r2SCAN run on low-cristobalite aluminium phosphate in C2221, #20 finished: average electron effective mass = 0.55 m_0